Ca2MgNP (space group P4/mmm)
functional: HSE06
unit cell volume (Z = 1): 93.20 Å³

ScBN2 (space group P-6m2)
functional: optB86b-vdW
unit cell volume (4 atoms): 43.77 Å³
volume per atom: 10.94 Å³

Sr2MnP2O8 (space group C2/m)
functional: PBE+U
unit cell volume: 395.2 Å³
number of atoms in the cell: 26

MgGaSiN3 (space group Cc)
functional: MACE-MPA-0 (machine-learned potential)
unit cell volume (24 atoms): 267.1 Å³

t-Te
functional: PET-OMat-S (machine-learned potential)
remark: doubtful: it relaxed to a cell whose proportions differ from the given one's by over 8%
unit cell volume: 105.5 Å³
number of atoms in the cell: 3

FePdSi2 (space group P2_1)
functional: MACE-MPA-0 (machine-learned potential)
unit cell volume: 97.70 Å³
number of formula units Z: 2

yellow-phase CsSnI3 (space group Pnma)
functional: r²SCAN
unit cell volume: 909.0 Å³
number of atoms in the cell: 20

LiBF4 (space group Pnma)
functional: r²SCAN
unit cell volume: 249.6 Å³
number of atoms in the cell: 24

NaLiAl2Se4 (space group C222_1)
functional: optB88-vdW
unit cell volume: 828.6 Å³
number of formula units Z: 4

Ti3Si4C7 (space group R3m)
functional: SevenNet-l3i5+D3(BJ) (machine-learned potential)
unit cell volume (hexagonal axes): 474.0 Å³
number of atoms in the cell: 42

FeTeS (space group Pmn21)
functional: SevenNet-l3i5 (machine-learned potential)
unit cell volume: 101.8 Å³
number of atoms in the cell: 6
volume per atom: 16.97 Å³

MnFeTe2 (space group P-3m1)
functional: GGA-PBEsol
unit cell volume (4 atoms): 75.71 Å³

In5BP5Sb (space group Pmm2)
functional: SOGGA
unit cell volume (12 atoms): 283.7 Å³

Mn2BiS (space group R-3m)
functional: GGA-PBEsol
unit cell volume (hexagonal axes, Z = 3): 208.4 Å³

CdF2 (space group P4_2/mnm)
functional: revPBE
unit cell volume (Z = 2): 99.76 Å³

AgCrS2 (space group R-3m)
functional: r²SCAN
unit cell volume (hexagonal axes): 466.6 Å³
number of atoms in the cell: 24
volume per atom: 19.44 Å³

Fe2Ir4Au3 (space group C2/m)
functional: PET-OMat-S (machine-learned potential)
unit cell volume (18 atoms): 272.4 Å³

GdMg2Cu3 (space group P4/nmm)
functional: r²SCAN
unit cell volume: 209.2 Å³
number of formula units Z: 2

rutile-type IrO2
functional: HISS
unit cell volume: 61.91 Å³
number of atoms in the cell: 6

reidite-type HfSiO4
functional: HSE06
unit cell volume: 232.6 Å³
number of formula units Z: 4

K2In2SnO6 (space group Cmcm)
functional: r²SCAN
unit cell volume (44 atoms): 682.0 Å³
volume per atom: 15.50 Å³

Ba2SrRu3O9 (space group R-3m)
functional: CHGNet 0.3.0 (machine-learned potential)
unit cell volume (hexagonal axes): 632.9 Å³
number of atoms in the cell: 45

Y3Mn4Sn4 (space group Immm)
functional: r²SCAN
unit cell volume: 499.3 Å³
number of formula units Z: 2

La3NaAu2O6 (space group C2/m)
functional: revPBE
unit cell volume: 492.2 Å³
number of formula units Z: 2

BaMg2P2 (space group P-3m1)
functional: MACE-MPA-0+D3(BJ) (machine-learned potential)
unit cell volume: 120.4 Å³
number of atoms in the cell: 5
volume per atom: 24.09 Å³

LiCu2Mn6Te9 (space group Imm2)
functional: r²SCAN
unit cell volume: 1066 Å³
number of formula units Z: 2

Sc4HfZrN4 (space group C2/m)
functional: GGA-PBEsol
unit cell volume (20 atoms): 274.9 Å³

HfWO4 (space group P4/nmm)
functional: GGA-PBEsol
unit cell volume: 121.9 Å³
number of atoms in the cell: 12

ScLiS2 (space group P3m1)
functional: PET-MAD-S 1.6 (machine-learned potential)
unit cell volume (Z = 1): 78.43 Å³

NpMn2Si2 (space group I4/mmm)
functional: r²SCAN
unit cell volume (Z = 2): 169.6 Å³

SnGe13 (space group I-4m2)
functional: GGA-PBEsol
unit cell volume (Z = 2): 662.2 Å³
volume per atom: 23.65 Å³

rock-salt SrS
functional: GGA-PBEsol
unit cell volume: 213.5 Å³
number of atoms in the cell: 8